* Ir2ZnAl in Fm-3m: hybrid DFT (HSE06) unit cell volume 214.5 Å³, number of formula units Z 4